PdSbAs in #31 by DFT-PBEsol (remark: without LO-TO splitting) → highest zone-center phonon frequency 230 cm⁻¹
Ti6PdPt intermetallic in #200, +2.25% isotropic strain within the (110) plane by r2SCAN+D3(BJ)-ATM → volume 16.1 Å³ per atom
magnesium molybdenum nitride (Mg3MoN4) in #31, point defect N_i by r2SCAN with HSE06 band edges (remark: further charges may be stable) → transition level below conduction band (+3/+2) 4.00 eV, transition level above valence band (+2/+1) 0.64 eV, transition level below conduction band (+2/+1) 3.61 eV, transition level above valence band (+1/0) 1.45 eV, transition level below conduction band (+1/0) 2.80 eV
SrSiAs2 in #122 by mBEEF → volume 25.8 Å³ per atom
Li4Ag5CuCd4In8Ga2S24 in #81 by DFT-r2SCAN → density 4.30 g/cm³, energy above competing phases 26 meV/atom, cohesive energy 3.39 eV/atom
Ti4PdAu intermetallic in #123 by DFT-r2SCAN → mean Bader charge (Pd) -1.49 e, mean Bader charge (Au) -1.39 e
gallium aluminum nitride (Ga3AlN4) in #215, point defect Si_Al, defect formation energy minimized over growth conditions by r2SCAN with HSE06 band edges → formation energy with Fermi level at valence band top (charge +1) -2.39 eV, formation energy with Fermi level at valence band top (charge 0) 1.20 eV
Pt2S2SeTe in #156, point defect Cl_Te (site 2 of 2), 1/6 substitution by HSE06+D3(BJ) → density of states within about 0.4 eV of the Fermi level 0.173 states/eV per atom
NaSrOsSiO6 in #216 by DFT-HSE06 → net magnetic moment 0.00 μB per atom
Au6SnGe3Si6P12(02-21) in #160 by DFT-r2SCAN (remark: may be polar) → surface energy 0.84 J/m²
HfTiCu in I4mm, +3% uniaxial strain along [100] by DFT-PBEsol → lowest optical phonon at the zone centre (negative if imaginary) 137.1 cm⁻¹
Ba2OI2 in Ibam by derived from diffusion Monte Carlo on cohesion (with LDA's fixed nodes) and from the RPA on formation and cohesion (on r2SCAN's orbitals) → shortfall of the RPA's cohesive energy 0.19 eV per atom
NaLi2Y2Zr4N8 in #156 by DFT-PBEsol → volume 12.2 Å³ per atom
SrNi2Si3 in Cmcm by DFT-r2SCAN → states at the Fermi level 0.20 per eV per atom
HgAl2Se4 in Fd-3m by DFT-r2SCAN → elastic constant (C11) 87.3 GPa, elastic constant (C12) 62.4 GPa, elastic constant (C44) 45.9 GPa
barium platinum arsenide (BaPtAs2) in #10 by DFT-r2SCAN → volume 25.5 Å³ per atom